Simulation summary

crystal, symmetry, functional, EFG Vzz (Co) [×10²¹ V/m²], EFG asymmetry parameter η at the Co site, modulus of the cobalt nuclear quadrupole coupling e²Qq/h [MHz], highest Co NQR frequency [MHz], EFG Vzz (Rh) [×10²¹ V/m²], EFG asymmetry parameter η at the Rh site
tetragonal Fe-Co-Rh compound Fe3Co4Rh, No. 123, r²SCAN, 0.44, 0.02, 4.47, 0.957, 2.13, 0.00